Calculations on Cu2(OH)3Cl (space group P21/m) with r2SCAN+rVV10 yield a phonon entropy Sph(50 K) of 13.5 J/(mol K), a phonon entropy Sph(100 K) of 45.0 J/(mol K), a phonon entropy Sph(200 K) of 105.3 J/(mol K), a phonon entropy Sph(298 K) of 154.8 J/(mol K), a phonon entropy Sph(600 K) of 267.3 J/(mol K) and a phonon entropy Sph(1000 K) of 363.6 J/(mol K).
With r2SCAN+rVV10, we obtain for triclinic CsAg₂ReBr₈ (space group P-1, #2) a hull distance of 52 meV/atom, a cohesive energy of the solid of 2.92 eV atom⁻¹, an electronic DOS g(EF) of 0.35 per eV per atom, a bare Sommerfeld coefficient of 10.0 mJ/(mol K²), a crystallographic density Dx of 5.36 g cm⁻³ and an E_form (SOC) of -0.661 eV atom⁻¹.
Calculations on B2 CoGa (space group Pm-3m) (-0.75% biaxial strain in the (111) plane) with PBEsol+DMFT yield a γ of 3.646 mJ/(mol K²).
With DFT-r2SCAN, we obtain for LaAuSn (space group F-43m) a phonon entropy Sph(50 K) of 24.9 J/(mol K), a phonon entropy Sph(100 K) of 61.5 J/(mol K), a phonon entropy Sph(200 K) of 108.6 J/(mol K), a phonon entropy Sph(298 K) of 137.4 J/(mol K), a phonon entropy Sph(600 K) of 189.3 J/(mol K) and a phonon entropy Sph(1000 K) of 227.4 J/(mol K).
Calculations on cubic MgPtNiIn (space group F-43m, #216) with PBEsol+DMFT yield a γ of 5.976 mJ/(mol K²).
With r2SCAN+rVV10, quasi-harmonic to first order, at constant pressure, with the electrons' part, if any, we obtain for orthorhombic Sr₂CdP₂ (space group Cmc2₁, #36) a r2SCAN-calculated heat capacity Cp at 300 K of 120.0 J/(mol K).
With PBEsol+DMFT, we obtain for Cu2SiSe4 (space group I-42m) (+2.4% biaxial strain in the (110) plane, other dimensions held) a γ of 15.400 mJ/(mol K²).
With PBEsol+DMFT, we obtain for orthorhombic Y₂TiFe₃Ge₄ (space group C222, #21) (using the Y₂MnFe₃Ge₄ cell parameters) a γ of 79.16 mJ/(mol K²).
Calculations on cubic Ba₂RuZnO₆ (space group Fm-3m, #225) (uniaxially strained by +2% along [111], zero transverse strain) with PBEsol+DMFT (remark: not the ground state) yield a γ of 49.34 mJ/(mol K²).
In the lab, Ta3B2 (P4/mbm) shows a density of 14.92 g/cm³ (tetragonal, theoretical density). Calculations on Ta3B2 (space group P4/mbm) with DFT-r2SCAN yield a hull distance of 0.0 meV/atom, a cohesive energy of the solid of 7.99 eV atom⁻¹, an electronic DOS g(EF) of 0.24 per eV per atom, a bare Sommerfeld coefficient of 2.85 mJ/(mol K²), a crystallographic density Dx of 14.91 g cm⁻³ and an E_form (SOC) of -0.745 eV atom⁻¹.
Calculations on Ti2Rh2Au (space group P4/mbm) with DFT-r2SCAN yield a hull distance of 57 meV/atom, a cohesive energy of the solid of 5.41 eV atom⁻¹, an electronic DOS g(EF) of 0.66 per eV per atom, a bare Sommerfeld coefficient of 7.75 mJ/(mol K²), a crystallographic density Dx of 10.64 g cm⁻³ and an E_form (SOC) of -0.686 eV atom⁻¹.
With DFT-r2SCAN, we obtain for rhombohedral Ni₃In₂S₂ (space group R-3m, #166) a hull distance of 0.0 meV/atom, a cohesive energy of the solid of 4.01 eV atom⁻¹, an electronic DOS g(EF) of 0.42 per eV per atom, a bare Sommerfeld coefficient of 6.93 mJ/(mol K²) and a crystallographic density Dx of 6.94 g cm⁻³.
Calculations on Mg2WPt9 (space group P4/mmm) with DFT-r2SCAN yield a hull distance of 0.0 meV/atom, a cohesive energy of the solid of 5.74 eV atom⁻¹, an electronic DOS g(EF) of 0.60 per eV per atom, a bare Sommerfeld coefficient of 16.8 mJ/(mol K²), a crystallographic density Dx of 18.11 g cm⁻³ and an E_form (SOC) of -0.508 eV atom⁻¹.
With DFT-r2SCAN, we obtain for orthorhombic AgSe₂ (space group Pnnm, #58) a constant-volume heat capacity at 50 K of 37.8 J/(mol K), a constant-volume heat capacity at 100 K of 58.5 J/(mol K), a constant-volume heat capacity at 200 K of 69.6 J/(mol K), a constant-volume heat capacity at 298 K of 72.3 J/(mol K), a constant-volume heat capacity at 600 K of 74.1 J/(mol K) and a constant-volume heat capacity at 1000 K of 74.7 J/(mol K).
With DFT-r2SCAN, we obtain for orthorhombic HfPdGe (space group Pnma, #62) an isotropically averaged linear thermal expansion coefficient (TEC) at 300 K of 9.323 ppm/K, a mean Gruneisen parameter ⟨γ⟩ (300 K) of 2.025, a Cp(300 K) of 72.30 J/(mol K) and a S(298.15 K) of 104.76 J/(mol K).
Calculations on orthorhombic Sr₃P₄ (space group Fdd2, #43) with r2SCAN+rVV10 yield a phonon entropy Sph(50 K) of 21.7 J/(mol K), a phonon entropy Sph(100 K) of 73.5 J/(mol K), a phonon entropy Sph(200 K) of 162.4 J/(mol K), a phonon entropy Sph(298 K) of 224.0 J/(mol K), a phonon entropy Sph(600 K) of 340.9 J/(mol K) and a phonon entropy Sph(1000 K) of 429.1 J/(mol K).
Calculations on Na4P3 (space group Cmcm) with DFT-r2SCAN yield a phonon entropy Sph(50 K) of 20.3 J/(mol K), a phonon entropy Sph(100 K) of 72.8 J/(mol K), a phonon entropy Sph(200 K) of 163.1 J/(mol K), a phonon entropy Sph(298 K) of 225.4 J/(mol K), a phonon entropy Sph(600 K) of 342.3 J/(mol K) and a phonon entropy Sph(1000 K) of 430.5 J/(mol K).
With DFT-r2SCAN, we obtain for tetragonal Y₃RuZn₂ (space group P4/mmm, #123) a hull distance of 6 meV/atom, a cohesive energy of the solid of 3.99 eV atom⁻¹, an electronic DOS g(EF) of 0.71 per eV per atom, a bare Sommerfeld coefficient of 10.02 mJ/(mol K²) and a crystallographic density Dx of 6.38 g cm⁻³.
Experimentally, TiS2 (P-3m1) has a Sommerfeld coefficient of 0.81 mJ/(mol K²) (metallic, degenerate sample, low-temperature heat capacity). With PBEsol+DMFT, we obtain for cubic TiS₂ (space group Pa-3, #205) a γ of 1.056 mJ/(mol K²).
With DFT-r2SCAN, we obtain for Ti5Nb2Co2Pd (space group P4/mbm) a hull distance of 119 meV/atom, a cohesive energy of the solid of 5.16 eV atom⁻¹, an electronic DOS g(EF) of 0.77 per eV per atom, a bare Sommerfeld coefficient of 18.1 mJ/(mol K²) and a crystallographic density Dx of 6.83 g cm⁻³.
Calculations on Ni2RhPt8 (space group C2/m) with DFT-r2SCAN yield a hull distance of 18 meV/atom, a cohesive energy of the solid of 5.54 eV atom⁻¹, an electronic DOS g(EF) of 1.07 per eV per atom, a bare Sommerfeld coefficient of 27.6 mJ/(mol K²), a crystallographic density Dx of 18.56 g cm⁻³ and an E_form (SOC) of -0.056 eV atom⁻¹.
Calculations on orthorhombic Rh₃NiGa₂ (space group Cmmm, #65) with PBEsol+DMFT yield a γ of 28.962 mJ/(mol K²).
Calculations on tetragonal NbPdNO (space group P4/nmm, #129) (using the NbNiNO cell parameters) with PBEsol+DMFT (remark: doubtful: differences from other cells or methods may come from unequal k-meshes, smearings or other settings) yield a γ of 0.568 mJ/(mol K²).
Calculations on NdSBr (space group P21/c) with r2SCAN+rVV10 yield a phonon entropy Sph(50 K) of 17.1 J/(mol K), a phonon entropy Sph(100 K) of 45.0 J/(mol K), a phonon entropy Sph(200 K) of 86.4 J/(mol K), a phonon entropy Sph(298 K) of 114.0 J/(mol K), a phonon entropy Sph(600 K) of 164.7 J/(mol K) and a phonon entropy Sph(1000 K) of 202.5 J/(mol K).
Calculations on rhombohedral Co₃C (space group R-3c, #167) with PBEsol+DMFT yield a γ of 45.20 mJ/(mol K²).
Calculations on Ba2Ni7F18 (space group P-1) with r2SCAN+U yield a constant-volume heat capacity at 50 K of 97 J/(mol K), a constant-volume heat capacity at 100 K of 270 J/(mol K), a constant-volume heat capacity at 200 K of 489 J/(mol K), a constant-volume heat capacity at 298 K of 575 J/(mol K), a constant-volume heat capacity at 600 K of 645 J/(mol K) and a constant-volume heat capacity at 1000 K of 664 J/(mol K).
With DFT-r2SCAN, we obtain for triclinic CrV₃S₆ (space group P1, #1) a hull distance of 37 meV/atom, a cohesive energy of the solid of 4.67 eV atom⁻¹, an electronic DOS g(EF) of 0.20 per eV per atom, a bare Sommerfeld coefficient of 4.8 mJ/(mol K²) and a crystallographic density Dx of 3.83 g cm⁻³.
With DFT-r2SCAN, we obtain for K2MgRuH6 (space group P-3m1) a phonon entropy Sph(50 K) of 20 J/(mol K), a phonon entropy Sph(100 K) of 59 J/(mol K), a phonon entropy Sph(200 K) of 120 J/(mol K), a phonon entropy Sph(298 K) of 168 J/(mol K), a phonon entropy Sph(600 K) of 282 J/(mol K) and a phonon entropy Sph(1000 K) of 389 J/(mol K).
With DFT-r2SCAN, we obtain for monoclinic Hf₃Au₂Ga₄ (space group C2/m, #12) a cohesive energy of the solid of 4.64 eV atom⁻¹, an electronic DOS g(EF) of 0.40 per eV per atom, a bare Sommerfeld coefficient of 8.46 mJ/(mol K²), a crystallographic density Dx of 12.7 g cm⁻³ and an E_form (SOC) of -0.514 eV atom⁻¹.
Calculations on monoclinic SrMo₂O₄(AsO₄)₂ (space group P2₁/c, #14) with DFT-r2SCAN yield a constant-volume heat capacity at 50 K of 58 J/(mol K), a constant-volume heat capacity at 100 K of 139 J/(mol K), a constant-volume heat capacity at 200 K of 245 J/(mol K), a constant-volume heat capacity at 298 K of 306 J/(mol K), a constant-volume heat capacity at 600 K of 381 J/(mol K) and a constant-volume heat capacity at 1000 K of 406 J/(mol K).
Calculations on orthorhombic K₂EuWO₄(PO₄) (space group Ibca, #73) with r2SCAN, quasi-harmonic to first order, at constant pressure, with the electrons' part, if any yield a r2SCAN-calculated heat capacity Cp at 300 K of 244 J/(mol K).
Calculations on rhombohedral La₃YS₆ (space group R-3, #148) with r2SCAN+rVV10 yield a phonon entropy Sph(50 K) of 38 J/(mol K), a phonon entropy Sph(100 K) of 114 J/(mol K), a phonon entropy Sph(200 K) of 243 J/(mol K), a phonon entropy Sph(298 K) of 332 J/(mol K), a phonon entropy Sph(600 K) of 500 J/(mol K) and a phonon entropy Sph(1000 K) of 626 J/(mol K).